DFT results

## KCdCO<sub>3</sub>H in No. 187
DFT-PBEsol results
unit cell volume (7 atoms): 92.06 Å³

## Nd2BiSb3O8I2 in I4mm
DFT-PBEsol results
cell volume (32 atoms): 563.6 Å³

## cubic cesium perchlorate
DFT-PBE results
volume of the unit cell (Z = 4): 535.9 Å³

## ThIr in Cmcm
DFT-r2SCAN results
cell volume V (8 atoms): 187.6 Å³

## Cu2ZnTiSe4 in P-42m
DFT-r2SCAN results
cell volume (Z = 1): 175.0 Å³

## TiTaAl2 in Cmmm
DFT-PBEsol results
volume of the unit cell (8 atoms): 128.3 Å³

## GeZrTi2O8 in Imm2
SevenNet-0 (machine-learned potential) results
conventional cell volume (24 atoms): 267.3 Å³

## MoBO3 in R-3c
DFT-r2SCAN results
unit cell volume (hexagonal axes): 300.6 Å³
number of atoms in the cell: 30

## BaMn<sub>2</sub>P<sub>2</sub> in No. 139
BEEF-vdW results
conventional cell volume (Z = 2): 208.1 Å³

## ScSbSe<sub>3</sub> in No. 11
r2SCAN+D3(BJ) results
volume of the unit cell: 261.9 Å³
number of formula units Z: 2

## Pd<sub>4</sub>Cu<sub>2</sub>InSn in No. 65
optB88-vdW results
unit cell volume: 251.3 Å³
number of formula units Z: 2

## Nb<sub>3</sub>Ta<sub>2</sub>Mo<sub>4</sub> in No. 164
DFT-r2SCAN results
volume of the unit cell: 151.1 Å³
number of atoms in the cell: 9
volume per atom: 16.79 Å³

## Fe<sub>3</sub>CoMn<sub>2</sub> in No. 123
DFT (LDA) results
remark: doubtful
unit cell volume (Z = 1): 58.52 Å³

## MnVO<sub>4</sub> in No. 4
r2SCAN+U results
volume of the unit cell (12 atoms): 125.8 Å³

## A15 Ta<sub>3</sub>Au
SevenNet-0 (machine-learned potential) results
volume of the unit cell (8 atoms): 144.6 Å³

## Hf<sub>2</sub>TiNbN<sub>4</sub> in No. 65
PET-MAD-S 1.6 (machine-learned potential) results
unit cell volume (Z = 2): 175.0 Å³

## In3N2Sb in P31m
DFT-r2SCAN results
unit-cell volume: 251.7 Å³
number of formula units Z: 2

## Pb3CdSe4 in Amm2
GFN1-xTB (tight binding) results
unit cell volume (Z = 2): 413.1 Å³

## spinel Ni<sub>3</sub>O<sub>4</sub>
DFT-r2SCAN results
unit cell volume: 533.7 Å³
number of formula units Z: 8

## niobium monoxide in No. 221
SCAN results
cell volume (Z = 3): 76.32 Å³

## MgCd<sub>4</sub>S<sub>3</sub>Se<sub>2</sub> in No. 160
HSE12 results
unit cell volume (hexagonal axes): 784.3 Å³
number of formula units Z: 3

## Sc2Te3 in Immm
r2SCAN+rVV10 results
unit cell volume (Z = 2): 299.9 Å³

## Zr<sub>5</sub>Zn<sub>2</sub>C<sub>3</sub> in No. 166
PET-MAD-S 1.6 (machine-learned potential) results
cell volume (hexagonal axes, Z = 3): 483.2 Å³

## Zn<sub>2</sub>Al<sub>2</sub>S<sub>5</sub> in No. 4
DFT-r2SCAN results
conventional cell volume (Z = 2): 373.7 Å³